Computed values

Ga4AlPN6 in R3 was studied in PET-OMat-S+D3(BJ) (machine-learned potential), where its shear modulus (Hill average) equals 59.36 GPa, its Young's modulus (Hill average) equals 158.4 GPa, its elastic constant C11 equals 278.3 GPa, its elastic constant C12 equals 102.7 GPa, its elastic constant C13 equals 78.48 GPa and its elastic constant C33 equals 359.2 GPa.
Tl6 Zr1 in Fm-3m (at the lattice parameters of ZrIn6) was studied in PET-MAD-S 1.6 (machine-learned potential), where its shear modulus (Hill average) equals 26.40 GPa, its Young's modulus (Hill average) equals 70.29 GPa, its elastic constant C11 equals 93.11 GPa, its elastic constant C12 equals 57.48 GPa, its elastic constant C44 equals 34.37 GPa and its Poisson's ratio (Hill average) equals 0.331.
ZnHgS2 in P3m1 was studied in GGA-PBEsol, where its shear modulus (Hill average) equals 21.67 GPa, its Young's modulus (Hill average) equals 58.62 GPa, its elastic constant C11 equals 89.69 GPa, its elastic constant C12 equals 50.01 GPa and its elastic constant C13 equals 49.12 GPa.
Within PET-OMat-S (machine-learned potential), Al2 Cu2 Hf1 Ni2 Zr1 in P3m1 (1/1 SL) is found to have a shear modulus (Hill average) of 63.74 GPa, a Young's modulus (Hill average) of 165.3 GPa, a highest zone-centre vibration of the computed cell of 330.8 cm⁻¹, a Poisson's ratio (Hill average) of 0.296, a longitudinal speed of sound in a polycrystal of 5.282 km/s and a transverse speed of sound in a polycrystal of 2.841 km/s.